Computed values

LiTiO2 [P-4m2]
functional: r²SCAN, harmonic, at constant volume
harmonic phonon specific heat C_ph at 298 K using the r2SCAN functional: 76.4 J/(mol K)

Y₆O₈(O₂) [C2/m]
functional: PET-MAD, harmonic, on a structure that the potential relaxed and DFT didn't
MLIP ratio of the top to the bottom of the first phonon gap (1 if gapless): 1.38
E_ZP (ML potential): 60.2 meV atom⁻¹
vibrational entropy at 298 K from a machine-learning potential: 328 J/(mol K)

A15 trichromium silicide (Cr3Si)
functional: PBEsol+DMFT
Sommerfeld coefficient γ: 8.052 mJ/(mol K²)

ilmenite-type CuVO₃ [R3̄]
functional: DFT (r2SCAN)
lattice vibrational entropy at 50 K: 6.0 J/(mol K)
lattice vibrational entropy at 100 K: 23.5 J/(mol K)
lattice vibrational entropy at 200 K: 63.5 J/(mol K)
lattice vibrational entropy at 298 K: 98.0 J/(mol K)
lattice vibrational entropy at 600 K: 173.0 J/(mol K)
lattice vibrational entropy at 1000 K: 234.0 J/(mol K)

MnZnAl₂ [I4̄m2]
functional: DFT (r2SCAN)
E above hull: 0.0 meV atom⁻¹
cohesive energy (E_coh): 3.19 eV/atom
N(E_F): 0.27 per eV per atom
band-structure Sommerfeld coefficient γ_band: 2.56 mJ/(mol K²)
crystallographic density D_x: 5.16 g/cm³

ZrRuIrIn [F-43m]
functional: DFT (r2SCAN)
E above hull: 0.0 meV atom⁻¹
cohesive energy (E_coh): 6.04 eV/atom
N(E_F): 0.07 per eV per atom
band-structure Sommerfeld coefficient γ_band: 0.68 mJ/(mol K²)
crystallographic density D_x: 12.27 g/cm³
heat of formation with spin-orbit effects included: -0.655 eV/atom

Rh₂Pt₇ [Fmmm], in the Co₂Pt₇ lattice
functional: PBEsol+DMFT
Sommerfeld coefficient γ: 47.583 mJ/(mol K²)

La₂ReO₅ [I4/m]
functional: DFT (r2SCAN)
lattice vibrational entropy at 50 K: 14.4 J/(mol K)
lattice vibrational entropy at 100 K: 51.2 J/(mol K)
lattice vibrational entropy at 200 K: 124.8 J/(mol K)
lattice vibrational entropy at 298 K: 184.0 J/(mol K)
lattice vibrational entropy at 600 K: 308.0 J/(mol K)
lattice vibrational entropy at 1000 K: 406.4 J/(mol K)

Y₃RhPd₂In₂Sn [Amm2]
functional: DFT (r2SCAN)
E above hull: 6 meV atom⁻¹
cohesive energy (E_coh): 4.70 eV/atom
N(E_F): 0.71 per eV per atom
band-structure Sommerfeld coefficient γ_band: 15.12 mJ/(mol K²)
crystallographic density D_x: 7.98 g/cm³
heat of formation with spin-orbit effects included: -0.913 eV/atom

BaAg₂SnAs [I4mm]
functional: r²SCAN+rVV10
E above hull: 44 meV atom⁻¹
cohesive energy (E_coh): 3.55 eV/atom
N(E_F): 0.25 per eV per atom
band-structure Sommerfeld coefficient γ_band: 2.95 mJ/(mol K²)
crystallographic density D_x: 7.33 g/cm³
heat of formation with spin-orbit effects included: -0.533 eV/atom

FeIrSb6 [C2/m]
functional: r²SCAN+rVV10
E above hull: 26 meV atom⁻¹
cohesive energy (E_coh): 3.83 eV/atom
N(E_F): 0.03 per eV per atom
band-structure Sommerfeld coefficient γ_band: 0.56 mJ/(mol K²)
crystallographic density D_x: 8.28 g/cm³
heat of formation with spin-orbit effects included: -0.161 eV/atom

FeNiSi [Pnma]
functional: DFT (r2SCAN)
E above hull: 32 meV atom⁻¹
cohesive energy (E_coh): 5.02 eV/atom
N(E_F): 0.33 per eV per atom
band-structure Sommerfeld coefficient γ_band: 2.37 mJ/(mol K²)
crystallographic density D_x: 6.93 g/cm³